formula, symmetry, method, remark, result
epsilon-iron oxyhydroxide, -, r²SCAN+U, -, largest altermagnetic splitting 0.44 eV; mean altermagnetic splitting 0.089 eV; lead of the best altermagnetic order over the best other 37.8 meV per magnetic atom
V-Pt compound VPt, Pm3̄m, DFT (PBEsol), doubtful: two programs disagree under PBEsol, reflectance at 589 nm 58.88 %; refractive index at 589 nm 1.574; extinction coefficient at 589 nm 2.947; refractive index at 193 nm 1.324; extinction coefficient at 193 nm 1.996
rubidium zinc vanadium chloride (RbZnVCl₆), C2, HSE06 hybrid DFT, -, calculated band gap 3.03 eV
tetragonal thallium indium diselenide, -, r²SCAN+rVV10, -, bulk modulus 32 GPa